Simulation summary

At the r²SCAN level, RbAuAl2Te4 (C2/c) shows a theoretical density of 4.80 g/cm3 and an E_coh per atom of 3.17 eV atom⁻¹. According to r2SCAN+rVV10, amorphous Bi58Ti19Te23 oxide (remark: a learned potential made the glass) has a density (d) of 7.178 g/cm3, a tensile modulus of 51.773 GPa, a mean cationic coordination number ⟨CN⟩ of 5.137, an average nearest-neighbor bond length of 2.189 Å and a formation energy of -1.697 eV atom⁻¹.